Crystal, Symmetry, Case, Theory, Remark, Result
Ag3Mg2SnS6, C2/m, -, r2SCAN, -, bare Drude plasma energy 2.47 eV; minimum unscreened plasma energy over polarizations 2.12 eV; lowest plasmon energy 17.46 eV; solar absorptivity of the opaque material 73 %; luminous transmittance of a 10 nm thick film 67 %; width of the hyperbolic frequency range 0.15 eV
BN, F-43m, S on N's site next to a vacancy of B, HSE06, S_N–v_B(0) has rearranged away from the named sites, binding energy for S_N^{1+} + Vac_B^{1-} → (S_N–Vac_B)^{0} (energy released on pairing) 3.91 eV
stannite Cu2HgSnSe4, -, at 300 K, r2SCAN, -, median free path of the heat carriers 76 nm; median group velocity of heat-carrying phonons 1.8 km s⁻¹; median relaxation time of heat-carrying phonons 42 ps
ZnIn3AsTe4, P1, -, HSE06+SOC, -, equilibrium electron-hole pair density of the undoped crystal at 600 K 9.2e+13 cm⁻³; equilibrium electron-hole pair density of the undoped crystal at 900 K 9.8e+15 cm⁻³
V2Co2GaSb, I-42d, -, r2SCAN shifted to the HSE06 gap, -, refractive index extrapolated to infinite wavelength 4.70; ε_inf 22.1; refractive index at a wavelength of 589 nm 8.63; optical birefringence (λ → ∞) 0.006; double refraction for 589 nm light 0.465; direct absorption onset at α = 1 μm⁻¹ 1.76 eV
Th4OsBi3, P2/c, -, r2SCAN+rVV10, -, total magnetic moment per atom 0.00 μB per atom
SrFe3Ge2, P6_3/mmc, -, r2SCAN, "metallic, and in good metals electrons carry most of the heat", bulk modulus divided by modulus of rigidity 1.63; P-wave velocity VP 4.84 km s⁻¹; transverse elastic wave velocity vt 2.82 km s⁻¹; Debye-averaged speed of sound 3.12 km s⁻¹; TD 357 K; minimum lattice thermal conductivity κ_min 0.86 W m⁻¹ K⁻¹
Mg2Si2GeO8, C2, -, r2SCAN, -, minimum optical phonon frequency ω_min at the Γ point (imaginary modes negative) 203.8 1/cm; mean electronic dielectric constant ε∞ 3.052; directionally averaged long-wavelength refractive index 1.747
V6Mo5Pd, Immm, -, r2SCAN, "metallic, and in good metals electrons carry most of the heat", bulk modulus divided by modulus of rigidity 2.55; P-wave velocity VP 6.39 km s⁻¹; transverse elastic wave velocity vt 3.25 km s⁻¹; Debye-averaged speed of sound 3.64 km s⁻¹; TD 447 K; minimum lattice thermal conductivity κ_min 1.2 W m⁻¹ K⁻¹
PdAu3H, R-3m, -, r2SCAN, -, calculated density 16.22 g/cc; decomposition energy (negative if stable) 32 meV atom⁻¹; electronic DOS g(EF) 0.25 per eV per atom
antifluorite dimagnesium carbide, -, C_i, DD-RSH-CAM, -, (2+/1+) CTL above the VBM 1.03 eV; (2+/1+) CTL below the CBM 0.52 eV
"CaF2(110)/Ge(110) interface, lattice match 2", -, -, r2SCAN+rVV10 with HSE06 band edges, -, valence-band edge of CaF2 above that of Ge -6.57 eV; conduction-band edge of CaF2 above that of Ge 2.26 eV
Mo2FeGaN, P4/mmm, -, r2SCAN, -, volume per atom 12.7 Å³/atom
RbPuSnBr6, P1, -, r2SCAN+rVV10, -, abs(m_spin) on Pu (SOC) 4.62 Bohr magnetons; net spin moment μS from a spin-orbit calculation 4.86 μB per formula unit
Cu2InGaTe4, I-42m, p-type transport, r2SCAN+SOC, "The undoped crystal's own electrons and holes change the coefficient by 10 μV/K or more up to 10¹⁸ per cm³ at 300 K, up to 10¹⁹ at 600 K and up to 10²⁰ at 900 K, and the second set's often at heavier doping and lower temperature too. Those values, of which some even have their sign reversed, hang on the gap, and on giving electrons and holes the same relaxation time. r2SCAN usually makes a gap too narrow. HSE06 gives these bands a gap of 0.62 eV", Seebeck coefficient S at room temperature and doping concentration 1e+18 cm⁻³ 182 μV/K; Seebeck coefficient S at room temperature and doping concentration 1e+19 cm⁻³ 238 μV/K; Seebeck coefficient S at room temperature and doping concentration 1e+20 cm⁻³ 91 μV/K; Seebeck coefficient S at room temperature and doping concentration 1e+21 cm⁻³ 33 μV/K
CrVO3, P1, -, r2SCAN+U, -, distance to the convex hull 9 meV atom⁻¹; calculated density 5.05 g/cc